DFT results

[r2SCAN with spin–orbit coupling] Rb3Sc2CrS6 in C2/m: magnetic anisotropy constant = 0.0091 MJ/m³, magnetic anisotropy energy = 0.016 meV per magnetic atom, spin magnetisation = 0.12 T